Crystal, Space group, Case, Theory, Remark, Result
La2Ir3Si, R-3m, -, DFT (r2SCAN), -, nearest neighbours (Ir–Si) 2.59 Å; nearest neighbours (La–Ir) 2.97 Å
gallium nitride, -, carbon substituting for gallium paired with carbon substituting for nitrogen, DFT (r2SCAN), the host may rearrange around C_Ga–C_N(+3), binding energy (positive if they attract) (C_Ga(+2) + C_N(+1) → C_Ga–C_N(+3)) 1.61 eV
amorphous Si0.57Ca0.43O1.57, -, -, r²SCAN+rVV10, a learned potential made the glass; this method failed its lab check; its conductivities tend to be low, Allen-Feldman thermal conductivity at 300 K 0.816 W/(m K); thermal diffusivity at 300 K 0.413 mm²/s
Cu3Ga2(SeO3)6, P21/c, -, r²SCAN+U, -, field gradient Vzz (Ga) 3.24 ×10²¹ V/m²; field gradient's asymmetry (Ga) 0.19; quadrupole coupling size (Ga) 13.4 MHz; highest NQR line (Ga) 6.73 MHz
AgAl5Te8, F-43m, -, r²SCAN+rVV10, -, shear modulus 19.4 GPa; Young's modulus 52.3 GPa; Poisson ratio 0.34; density 5.37 g/cm³; hydrostatic bulk modulus 56.0 GPa; universal anisotropy index 3.0
Zn3Ga, Pm-3m, -, DFT (r2SCAN), elastically unstable, elastic constant (C11) 152 GPa; elastic constant (C12) 47.3 GPa; elastic constant (C44) -7.2 GPa
Mo9Se11, P63/m, 600 K, DFT (r2SCAN), -, median free path (heat carriers) 29 nm; median speed (heat carriers) 1.9 km/s; median lifetime (heat carriers) 14 ps
Sc3VO4Br4, Fmm2, -, r²SCAN+D3(BJ), -, largest spin moment on one atom 1.643 μB
tin dioxide, P42/mnm, "potassium interstitial migration, rutile, +1 charge state", DFT (r2SCAN), -, migration barrier (along [0 0 1]) 0.03 eV; upper bound on the migration barrier (in all three dimensions) 1.99 eV
I41/amd YPO4(100) on F-43m NbRuSb(110), -, -, r²SCAN+rVV10 with HSE06 band edges, -, valence offset (film less substrate) -4.34 eV; conduction offset (film less substrate) 2.54 eV
Cs2AgGdCl6, Fm-3m, -, r²SCAN+rVV10, -, "band centre from the valence band top (filled shells, Gd 4f) -3.93 eV; electrons per atom (filled shells, Cl 3p) 5.6; band centre from the valence band top (filled shells, Cl 3p) -2.35 eV"
Au2Al2Sn, I4/mmm, -, DFT (r2SCAN), -, states at Fermi level with spin-orbit coupling 0.39 per eV per atom
Hf4RuRh3, Amm2, -, DFT (PBEsol), -, volume 17 Å³ per atom
Rh5NiAl6, Cmmm, -, SevenNet-l3i5 (machine-learned potential), -, volume 13 Å³ per atom
Ti2Rh3Ir3, Pmmm, -, DFT (r2SCAN), -, bulk modulus 285 GPa
LaPS, Pnma, 300 K, DFT (r2SCAN), -, median speed (heat carriers along the worst direction) 2.1 km/s; median lifetime (heat carriers along the worst direction) 17 ps
CaBi2ZrO6, R3, "neutral bismuth vacancy (site 1 of 2), 30-atom host supercell", r²SCAN+rVV10, -, net spin moment of the cell 1 μB; largest spin moment on one atom 0.295 μB
ScRuCo2C, P4/mmm, (001) plane strained biaxially by -2%, PET-OMat-S (machine-learned potential), -, "energy relative to the unstrained cell 13.17 meV/atom; mean in-plane stress, positive in tension -9.179 GPa"
RbLiZrF6, P312, in the unit cell of RbLiTiF6, DFT (PBEsol), -, static dielectric constant 6
Mg3Y3Hg3TlIn2, Imm2, -, DFT (LDA), doubtful: it includes the strain energy of another functional's geometry, energy of mixing from MgYHgTl and MgYHgIn in the F-43m structure -0.098 meV/atom
La2OSeF2, P63/m, 600 K, DFT (r2SCAN), -, median speed (heat carriers along the worst direction) 1.3 km/s; median lifetime (heat carriers along the worst direction) 11 ps
Ti3Rh2IrGa3, P-62m, -, DFT (r2SCAN), -, mean Bader basin volume (Ti) 10.0 Å³; mean Bader basin volume (Rh) 20.4 Å³; mean Bader basin volume (Ir) 20.9 Å³; mean Bader basin volume (Ga) 14.1 Å³
molybdite (molybdenum trioxide), -, -, the Bethe-Salpeter equation (on r²SCAN's bands), -, binding energy of the lowest singlet exciton by the Bethe-Salpeter equation 1.033 eV; height of the lowest singlet exciton above the lowest triplet 242.0 meV; best-polarised oscillator strength of the first bright exciton 0.3 per nm³; total oscillator strength of the first bright exciton 0.10 per nm³; separation of the lowest singlet from the first that isn't dark 3 meV; height of the first bright exciton above the lowest singlet 3 meV
melilite-type Na2LiBe2F7, -, -, DFT (r2SCAN), signs depend on the cell's orientation, second-harmonic coefficient (d14) 0.02 pm/V
Na3(CO3)Cl, R-3c, -, DFT (r2SCAN), -, field gradient Vzz (O) 12.3 ×10²¹ V/m²; field gradient's asymmetry (O) 0.94; quadrupole coupling size (O) 7.62 MHz; highest NQR line (O) 2.04 MHz; field gradient Vzz (Cl) -3.08 ×10²¹ V/m²; field gradient's asymmetry (Cl) 0.00
GePO3F, P21/c, -, hybrid DFT (HSE06), -, theoretical band gap 5.4 eV
BaAs3, C2/m, -, r²SCAN+rVV10, -, elastic constant (C46) -0.1 GPa
Cs2RhF6, I4/mmm, -, DFT (r2SCAN), -, volume 20 Å³ per atom
TlCoGaF6, C2, -, hybrid DFT (HSE06), -, theoretical least direct gap 5.12 eV; theoretical band gap with spin-orbit coupling 5.12 eV
InGaP2 (001) with a ZrRh3 overlayer, -, -, DFT (r2SCAN), -, interface energy -0.22 J/m²
Ca2Mn2C3, C2/m, -, DFT (r2SCAN), -, formation energy -0.1 eV per atom
Rb2SrThSe4, P2/m, -, r²SCAN+rVV10, -, electron mass (along b) 0.51 m_e; electron mass (along [101]) 0.67 m_e; electron mass (at 4° from [10−1]) 3.2 m_e